DFT results

Task: estimate the r2SCAN+U result for Ba2FeSnO6 (Fm-3m).
Answer: density 6.80 g/cm³

Task: estimate the r2SCAN+rVV10 result for triclinic C19H14N2O4 (P-1).
Answer: electron occupation of the 2p subshell per carbon atom 2.6, occupied C 2p band center relative to the valence band maximum -5.68 eV, electron occupation of the 1s subshell per hydrogen atom 0.6, occupied H 1s band center relative to the valence band maximum -6.73 eV, electron occupation of the 2p subshell per oxygen atom 4.4 and occupied O 2p band center relative to the valence band maximum -4.64 eV

Task: estimate the r2SCAN with spin–orbit coupling result for electrons in the conduction band of monoclinic calcium bismuth oxide (Ca2Bi2O5) (P2_1/c).
Answer: (PF/τ)_max (300 K) 10 ×10¹⁰ W/(m K² s), (PF/τ)_max (600 K) 19 ×10¹⁰ W/(m K² s) and (PF/τ)_max (900 K) 24 ×10¹⁰ W/(m K² s)

Q: What does HSE06 give for monoclinic nickel manganese sulfide (NiMnS4) (C2/m)?
A: The calculated band gap is 0.00 eV.

Q: What does r²SCAN give for Cu4O3 (I41/amd)?
A: The average linear thermal expansion coefficient at 1000 K is 6.7 ppm/°C and the average linear thermal expansion coefficient at 1300 K is 6.8 ppm/°C.

Task: estimate the r2SCAN+rVV10 result for rhombohedral europium mercury bromide (EuHgBr2) (R-3m).
Answer: magnetic moment at the Eu site 6.89 μ_B

Q: What does r2SCAN+rVV10 give for pyrite-type MnTe2 (Pa-3)?
A: The electron occupation of the 3d subshell per manganese atom is 5.4, the mean energy of the filled manganese 3d states measured from the Fermi level is -3.91 eV, the electron occupation of the 5s subshell per tellurium atom is 1.9, the mean energy of the filled tellurium 5s states measured from the Fermi level is -12.07 eV, the electron occupation of the 5p subshell per tellurium atom is 4.5 and the mean energy of the filled tellurium 5p states measured from the Fermi level is -3.73 eV.

Task: estimate the r²SCAN result for orthorhombic intermetallic YCuAu (Cmcm).
Answer: C11 118 GPa, C12 62.5 GPa, C13 68.8 GPa, C22 182 GPa, C23 77.1 GPa and C33 127 GPa